First-principles data

GaAlNSb [P3m1]
functional: r2SCAN-L
cell volume (Z = 2): 146.3 Å³
volume per atom: 18.29 Å³

trigonal MgPb7SSe7 [P3m1]
functional: r2SCAN
cell volume: 550.6 Å³
number of formula units Z: 1
volume per atom: 34.41 Å³

TbCuAl [Imma]
functional: r2SCAN
cell volume: 219.5 Å³
number of atoms in the cell: 12

rhombohedral Ba2LaTaO6 [R-3]
functional: HSE06
cell volume (hexagonal axes): 483.1 Å³
number of formula units Z: 3
volume per atom: 16.10 Å³

HfSi5C3Ge3 [P3m1]
functional: r2SCAN
cell volume: 182.1 Å³
number of atoms in the cell: 12

rhombohedral ordered In0.75Ga0.25P0.75Sb0.25 [R3m]
functional: r2SCAN+SOC
cell volume (hexagonal axes, 24 atoms): 635.0 Å³
volume per atom: 26.46 Å³

triclinic C5H4N2O3Te2 [P-1]
functional: r2SCAN+D3(BJ)
cell volume (Z = 2): 439.1 Å³

tetragonal Zr2Ir [I4/mcm]
functional: PET-OMat-S (machine-learned potential)
cell volume (12 atoms): 245.8 Å³

Ti3SiO [Cmcm]
functional: SevenNet-l3i5 (machine-learned potential)
cell volume (Z = 4): 261.2 Å³

monoclinic Cs3AlCl6 [C2/m]
functional: r2SCAN+rVV10
cell volume (Z = 4): 1371 Å³
volume per atom: 34.27 Å³

orthorhombic InGa2Al2Sb5 [Imm2]
functional: PBEsol
cell volume: 599.7 Å³
number of formula units Z: 2

tetragonal BaNiF5 [P4/mmm]
functional: r2SCAN+U
cell volume (Z = 1): 107.5 Å³

cubic TiGe [Fm-3m]
functional: PBEsol
cell volume: 134.7 Å³
number of formula units Z: 4

cubic MgCo7Pd24 [Pm-3m]
functional: r2SCAN
cell volume (Z = 1): 458.2 Å³

tetragonal BaCr2Bi2O [P4/mmm]
functional: PBEsol
cell volume: 134.8 Å³
number of formula units Z: 1

tetragonal Al2BAs3 [I-4m2]
functional: PBEsol
cell volume (12 atoms): 235.7 Å³

C11b HfPd2
functional: PBE
cell volume: 103.1 Å³
number of formula units Z: 2

Ba2WMoO8 [I-4]
functional: r2SCAN
cell volume (24 atoms): 403.4 Å³

trigonal Sn5Ge7 [P3]
functional: PET-OMat-S (machine-learned potential)
cell volume: 348.1 Å³
number of atoms in the cell: 12

orthorhombic Ca3VN3 [Cmcm]
functional: r2SCAN+rVV10
cell volume (28 atoms): 439.0 Å³

hexagonal Mg5Hg3 [P63/mcm]
functional: r2SCAN
cell volume: 345.0 Å³
number of formula units Z: 2
volume per atom: 21.56 Å³

fcc iron [Fm-3m]
functional: LDA
cell volume (4 atoms): 38.37 Å³
volume per atom: 9.592 Å³

Ca3AsI3 [I4132]
functional: r2SCAN+rVV10
cell volume (Z = 8): 1892 Å³

triclinic AgInCl4 [P-1]
functional: PBE+D3(BJ)
cell volume: 150.4 Å³
number of formula units Z: 1